Calculated properties

We ran full matrix elements in PBEsol, on HSE06's bands on zinc blende MgSe and found that its hole mobility from full matrix elements is 17 cm²/(V s).